Computed values

According to r2SCAN meta-GGA, Zr2PtZn (Amm2) has a shear modulus G of 49.7 GPa, a modulus of elasticity in tension of 133 GPa, a negative ratio of transverse to axial strain of 0.34, a calculated density of 9.70 g/cm³, a bulk modulus B of 140 GPa and a universal elastic anisotropy (A_U) of 2.0.
At the r2SCAN meta-GGA level, Ca2MgZn4Ga3 (P-4m2) shows a shear modulus G of 31.7 GPa, a modulus of elasticity in tension of 80.7 GPa, a negative ratio of transverse to axial strain of 0.27, a calculated density of 4.90 g/cm³, a bulk modulus B of 59.5 GPa and a universal elastic anisotropy (A_U) of 0.12.
According to r2SCAN meta-GGA, BaCu2Se2 (Fddd) has a shear modulus G of 18.9 GPa, a modulus of elasticity in tension of 51.4 GPa, a negative ratio of transverse to axial strain of 0.36, a calculated density of 6.17 g/cm³, a bulk modulus B of 59.4 GPa and a universal elastic anisotropy (A_U) of 2.8.
In the lab, Er2S3 (monoclinic, P21/m) shows a density of 6.21 g/cm³. At the r2SCAN meta-GGA level, Er2S3 (P21/m) shows a shear modulus G of 35.6 GPa, a modulus of elasticity in tension of 93.1 GPa, a negative ratio of transverse to axial strain of 0.31, a calculated density of 6.38 g/cm³, a bulk modulus B of 79.8 GPa and a universal elastic anisotropy (A_U) of 0.58.
At the r2SCAN meta-GGA level, quaternary Heusler MnFeNiGa (F-43m) shows a shear modulus G of 63.4 GPa, a modulus of elasticity in tension of 165 GPa, a negative ratio of transverse to axial strain of 0.30, a calculated density of 8.16 g/cm³, a bulk modulus B of 137 GPa and a universal elastic anisotropy (A_U) of 5.0.
At the r²SCAN+U level, ZnMnF6 (P-31c) shows a shear modulus G of 35.4 GPa, a modulus of elasticity in tension of 85.4 GPa, a negative ratio of transverse to axial strain of 0.21, a calculated density of 4.27 g/cm³, a bulk modulus B of 47.0 GPa and a universal elastic anisotropy (A_U) of 0.51.
According to r2SCAN meta-GGA, Fe12P5 (R32) has a shear modulus G of 84.9 GPa, a modulus of elasticity in tension of 218 GPa, a negative ratio of transverse to axial strain of 0.29, a calculated density of 7.19 g/cm³, a bulk modulus B of 171 GPa and a universal elastic anisotropy (A_U) of 0.12.
According to r²SCAN+rVV10, SrInBi (Pnma) has a shear modulus G of 13.1 GPa, a modulus of elasticity in tension of 34.3 GPa, a negative ratio of transverse to axial strain of 0.31, a calculated density of 6.57 g/cm³, a bulk modulus B of 29.7 GPa and a universal elastic anisotropy (A_U) of 0.68.
At the r2SCAN meta-GGA level, MgIn2N2 (R-3m) shows a shear modulus G of 63 GPa and a modulus of elasticity in tension of 160 GPa.
At the r2SCAN meta-GGA level, Sc3TaFe8 (P-4m2) shows a shear modulus G of 83 GPa and a modulus of elasticity in tension of 208 GPa.
At the r²SCAN+rVV10 level, TlIn5Se7 (P21/m) shows a shear modulus G of 21.9 GPa, a modulus of elasticity in tension of 56.1 GPa, a negative ratio of transverse to axial strain of 0.28, a calculated density of 6.54 g/cm³, a bulk modulus B of 42.0 GPa and a universal elastic anisotropy (A_U) of 0.34.
According to r2SCAN meta-GGA, YAu2Sb (I4/mmm) has a shear modulus G of 22.0 GPa, a modulus of elasticity in tension of 61.2 GPa, a negative ratio of transverse to axial strain of 0.39, a calculated density of 11.5 g/cm³, a bulk modulus B of 94.9 GPa and a universal elastic anisotropy (A_U) of 0.30.